First-principles data

formula  space group  theory  remark  result
molybdenum vanadium carbide MoV2C2  #166  PET-MAD-S 1.6 (machine-learned potential)  -  cell volume (hexagonal axes, 15 atoms) 158.7 Å³
Ba2InAsO6  Fm-3m  DFT (PBEsol)  -  conventional cell volume (Z = 4) 521.9 Å³; volume per atom 13.05 Å³
NbWTe4  Pmn21  r²SCAN+rVV10  -  cell volume (12 atoms) 313.6 Å³; volume per atom 26.13 Å³
sodium lutetium oxide NaLuO2  #160  DFT (PBEsol)  -  unit cell volume (hexagonal axes, Z = 3) 161.1 Å³; volume per atom 13.43 Å³
zinc-blende GaN  #216  optB88-vdW  -  volume of the unit cell (8 atoms) 94.99 Å³
potassium gold telluride KAuTe  #63  DFT (r2SCAN)  -  unit cell volume (Z = 4) 426.4 Å³
ZnIn2GeN4  #121  PET-MAD-S 1.6+D3(BJ) (machine-learned potential)  -  unit-cell volume (16 atoms) 212.0 Å³
LaSi2P6  Cmc21  DFT (r2SCAN)  -  unit cell volume 3027 Å³; number of formula units Z 16; volume per atom 21.02 Å³
rock-salt LiBr  Fm-3m  r²SCAN+rVV10  -  unit cell volume 160.9 Å³; number of atoms in the cell 8; volume per atom 20.11 Å³
Os4RhIr4 intermetallic  #139  DFT (PBE)  -  unit-cell volume (Z = 2) 258.7 Å³
NiCu2Zn intermetallic  #123  optB86b-vdW  -  unit cell volume (Z = 1) 46.92 Å³
beryllium mercury zinc telluride Be3HgZn3Te7  #160  DFT (r2SCAN)  -  unit-cell volume (hexagonal axes) 1131 Å³; number of atoms in the cell 42
Bi(SeO3)Cl  #62  r²SCAN+rVV10  -  unit cell volume 407.5 Å³; number of atoms in the cell 24; volume per atom 16.98 Å³
rhodium silicide RhSi  #14  r²SCANh  -  conventional cell volume (Z = 4) 104.0 Å³; volume per atom 13.00 Å³
Y3Cu5  Cmcm  DFT (r2SCAN)  -  unit cell volume (Z = 4) 601.9 Å³
In2PAs  #187  PET-MAD-S 1.6 (machine-learned potential)  -  conventional cell volume 88.82 Å³; number of formula units Z 1
Sn6Ge5Si5  #156  GFN1-xTB (tight binding)  -  unit cell volume 421.6 Å³; number of formula units Z 1
AuCuSn2  P3m1  DFT (PBEsol)  -  unit-cell volume 243.8 Å³; number of atoms in the cell 12; volume per atom 20.32 Å³
YCo2GeP  #107  DFT (r2SCAN)  -  unit cell volume 147.3 Å³; number of formula units Z 2
Y2Co6Al3B  P-6m2  DFT (r2SCAN)  doubtful  cell volume 165.1 Å³; number of atoms in the cell 12; volume per atom 13.76 Å³
Ru3Ge2  P-6m2  DFT (r2SCAN)  -  cell volume (5 atoms) 77.50 Å³
calcium zirconium tin oxide Ca2ZrSnO6  #123  WC  -  unit cell volume 135.2 Å³; number of formula units Z 1
HfRhZn11  C2/m  DFT (r2SCAN)  -  conventional cell volume (26 atoms) 378.3 Å³
Ti2MoCr intermetallic  #51  DFT (r2SCAN)  -  unit cell volume 1256 Å³; number of formula units Z 20
lead mercury sulfide PbHgS2  #123  DFT (PBEsol)  -  volume of the conventional unit cell 187.3 Å³; number of atoms in the cell 8
Sc4BC4  P4/mmm  DFT (r2SCAN)  -  volume of the conventional unit cell 334.8 Å³; number of atoms in the cell 27
LiAlSiO4  #33  hybrid DFT (HSE06)  -  unit cell volume (Z = 4) 326.2 Å³; volume per atom 11.65 Å³
manganese phosphide MnP  #194  DFT (PBEsol)  not the ground state  unit-cell volume (Z = 2) 47.65 Å³
HoNiAl2 intermetallic  #63  DFT (r2SCAN)  -  unit cell volume (16 atoms) 278.2 Å³; volume per atom 17.39 Å³
lanthanum fluoride LaF  #5  DFT (r2SCAN)  -  unit cell volume (Z = 78) 3385 Å³
Ge2Zn3O5  #8  DFT (r2SCAN)  doubtful: two programs disagree under PBEsol  unit cell volume 269.8 Å³; number of atoms in the cell 20; volume per atom 13.49 Å³
GaScO3  P63/mmc  PET-MAD-S 1.6 (machine-learned potential)  -  unit cell volume (Z = 2) 115.3 Å³